crystal; space group; case; theory; remark; result; expt.
Na3Au3Bi2; R-3m; -; r2SCAN+rVV10; -; "density 8.92 g/cm³; cohesive energy 2.80 eV/atom; states at Fermi level 0.04 per eV per atom"; -
CeTm2O4; I4/mmm; -; r2SCAN+U; -; "density 9.23 g/cm³; energy above competing phases 211 meV/atom; states at Fermi level 0.16 per eV per atom"; -
orthorhombic-I HfO2; Pbca; -; DFT-r2SCAN; -; "density 10.55 g/cm³; energy above competing phases 15 meV/atom; cohesive energy 7.80 eV/atom"; "HfO2 (monoclinic, P21/c): cohesive energy 7.81 eV per atom (atomization enthalpy at 298 K, thermochemical cycle); HfO2 (phase not stated): density 10.108 g/cm³ (X-ray diffraction)"
LuO; Fm-3m; -; DFT-r2SCAN; -; "density 12.34 g/cm³; cohesive energy 6.42 eV/atom; states at Fermi level 0.363 per eV per atom"; -
TiBN2; P2_1; -; DFT-r2SCAN; -; "density 4.09 g/cm³; energy above competing phases 67 meV/atom; cohesive energy 6.71 eV/atom; states at Fermi level 0.22 per eV per atom"; -
Mg5Se3S2; Immm; -; r2SCAN+rVV10; -; "density 3.66 g/cm³; energy above competing phases 11 meV/atom; cohesive energy 3.89 eV/atom"; -
Sr2ZnGa4Al3; P-4m2; -; DFT-r2SCAN; -; density 4.76 g/cm³; -
Ta2Ag9Ni; I4/mmm; I4/mmm ordered phase, 56% dissimilar pairs; DFT-r2SCAN; -; "density 11.39 g/cm³; mean distance to the nearest neighbour 2.693 Å; lattice constant a 6.877 Å; lattice constant c 17.15 Å"; -
MnTaSi glass (atomic ratio Mn:Ta:Si = 66:18:16); -; -; DFT-r2SCAN; a learned potential made the glass; "density 8.565 g/cm³; mean coordination 12.37; mean bond length 2.725 Å; formation energy -0.031 eV/atom"; -
Hf2CS2; P-3m1; -; rev-vdW-DF2; -; "density 8.10 g/cm³; energy above competing phases 117 meV/atom; states at Fermi level 0.21 per eV per atom"; -
CdS2O6F2; P-3; -; r2SCAN+rVV10; -; "density 3.30 g/cm³; energy above competing phases -35 meV/atom; cohesive energy 4.02 eV/atom"; -
Sr2YBiO6; Pn-3; -; DFT-r2SCAN; -; density 6.29 g/cm³; -
Ta5Nb2Co6; R-3m; -; DFT-r2SCAN; -; density 12.9 g/cm³; -
Ta3Co2Au3; P2/m; -; DFT-r2SCAN; -; "density 16.18 g/cm³; energy above competing phases 116 meV/atom; cohesive energy 5.47 eV/atom; states at Fermi level 0.54 per eV per atom"; -
pyrochlore La2Zr2O7; -; -; DFT-r2SCAN; -; "density 6.01 g/cm³; energy above competing phases -57 meV/atom; cohesive energy 7.36 eV/atom"; density 6.05 g/cm³
CaFeSbO5; C2/c; -; r2SCAN+U; -; "density 4.73 g/cm³; energy above competing phases 42 meV/atom"; -
amorphous Si–Ba–O–N (37.2 at.% Si, 6 at.% Ba, 9.7 at.% O and 47.1 at.% N); -; -; r2SCAN+rVV10; a learned potential made the glass; "density 3.404 g/cm³; Young's modulus 157.442 GPa; mean coordination of the cations 4.496; mean bond length 2.015 Å; formation energy -1.410 eV/atom"; -
Ag2Se3; R-3m; no spin; r2SCAN+rVV10; -; "density 6.69 g/cm³; cohesive energy 2.94 eV/atom; states at Fermi level 0.574 per eV per atom"; -
amorphous Hf–La–O–N (24.3 at.% Hf, 15.5 at.% La, 36.7 at.% O and 23.5 at.% N); -; -; r2SCAN+rVV10; a learned potential made the glass; density 8.24 g/cm³; -
RhSeBr; R3m; -; vdW-DF-cx; -; "density 6.58 g/cm³; energy above competing phases 0 meV/atom"; -
BaMo2O4; Cmcm; -; DFT-r2SCAN; -; "density 7.468 g/cm³; mean distance to the nearest neighbour 2.145 Å; lattice constant a 3.434 Å; lattice constant b 9.829 Å; lattice constant c 10.36 Å; mean distance from Ba to its 6 nearest neighbours 2.676 Å"; -
Mn3Ge; Pm-3m; uniaxial [001] strain of +1.5%; DFT-PBEsol; -; "density 8.482 g/cm³; mean distance to the nearest neighbour 2.524 Å; shortest distance from Mn to its first shell of neighbours 2.524 Å; longest distance from Mn to its first shell of neighbours 2.552 Å; mean transverse strain -0.641 %"; -
amorphous GeS (atomic ratio Ge:S = 32:68); -; -; a learned potential; -; "density 2.386 g/cm³; number density 31.906 atoms/nm³; mean coordination 2.652"; -
amorphous Al27.7Li9.1Sr8.6O54.6; -; -; r2SCAN+rVV10; a learned potential made the glass; "density 3.243 g/cm³; Young's modulus 98.735 GPa; mean coordination of the cations 4.654; mean bond length 2.047 Å; formation energy -3.105 eV/atom"; -
MnIr3Al4; Pmmm; -; DFT-r2SCAN; -; density 11.4 g/cm³; -
Zn2InO4; P-1; -; DFT-r2SCAN; -; "density 5.62 g/cm³; energy above competing phases 54 meV/atom; cohesive energy 3.93 eV/atom"; -
Fe5Zn4; I4/mmm; -; DFT-r2SCAN; -; "density 7.97 g/cm³; energy above competing phases 34 meV/atom; cohesive energy 3.23 eV/atom; states at Fermi level 0.55 per eV per atom"; -
amorphous GaAsSeS (atomic ratio Ga:As:Se:S = 21:43:9:27); -; -; r2SCAN+rVV10; a learned potential made the glass; "density 4.136 g/cm³; Young's modulus 32.395 GPa; mean coordination 3.047; mean bond length 2.400 Å; formation energy -0.271 eV/atom"; -
Ga4GeSi3O14; P1; non-spin-polarized; DFT-r2SCAN; -; "density 4.39 g/cm³; cohesive energy 5.51 eV/atom"; -
Pt2GaSe5F; Pmm2; -; r2SCAN+rVV10; -; "density 7.70 g/cm³; energy above competing phases 39 meV/atom; cohesive energy 4.12 eV/atom"; -
Rh3ZnGa2; P4/mmm; -; DFT-r2SCAN; -; "density 10.59 g/cm³; energy above competing phases 16 meV/atom; cohesive energy 4.60 eV/atom; states at Fermi level 0.22 per eV per atom"; -
amorphous GeTeSe (atomic ratio Ge:Te:Se = 47:23:30); -; -; r2SCAN+rVV10; a learned potential made the glass; "density 5.108 g/cm³; Young's modulus 29.881 GPa; mean coordination 2.927; mean bond length 2.593 Å; formation energy -0.053 eV/atom"; -